When the (112) surface of UNiRu2 in P4/mmm is calculated with PET-MAD, the ΔE_ads of undissociated H2 (relaxed and computed with an ML potential) is -0.64 eV.